First-principles data

At the r²SCAN level, TaNbC2 (R-3m) shows a density of states at the Fermi level with spin-orbit coupling of 0.33 per eV per atom and a spin-orbit-corrected cohesive energy E_coh of 7.94 eV/atom. At the r2SCAN+rVV10 level, LaScTe2 (R-3m) shows a density of states at the Fermi level with spin-orbit coupling of 0.67 per eV per atom.